EuTl3 (Pm-3m), (110) facet, top layer a half layer of Tl, then EuTl
functional: r2SCAN meta-GGA
directionally averaged tensile surface stress: 0.5 N/m

MgPdIn3 (P21/c)
functional: r2SCAN meta-GGA
orbital-resolved DOS at E_F for Pd 4d (eV⁻¹ per Pd atom): 0.19
orbital-resolved DOS at E_F for In 5s (eV⁻¹ per In atom): 0.11
orbital-resolved DOS at E_F for In 5p (eV⁻¹ per In atom): 0.41